Computed values

| Compound | Case | Theory | Density of states within about 0.2 eV of the Fermi level [states/eV per atom] | Mean Fermi velocity [10⁵ m/s] | Energy relative to the unstrained cell [meV/atom] | Shear stress [GPa] |
|---|---|---|---|---|---|---|
| B2 PdAl | +2.25% shear strain between [110] and [001] | DFT (PBEsol) | 0.315 | 10.41 | 2.022 | 2.121 |